DFT results

[SOGGA] Pd1 S2 V1 (R-3m): electronic density of states near the Fermi level (within about 0.2 eV) = 0.327 states/eV per atom, mean magnitude of the group velocity on the Fermi surface = 4.468 10⁵ m/s